Y2Cu2TeS3 (space group Cm) | DFT-PBEsol (remark: doubtful) | mean electron effective mass 0.43 electron masses
LaCuAl4 (space group Cmcm, #63) | DFT (r2SCAN) | electrons per atom (filled shells, La 5d) 2.7 | band centre from the Fermi level (filled shells, La 5d) -2.57 eV | electrons per atom (filled shells, La 4f) 0.2 | band centre from the Fermi level (filled shells, La 4f) -1.59 eV | electrons per atom (filled shells, Cu 3d) 9.7 | band centre from the Fermi level (filled shells, Cu 3d) -4.38 eV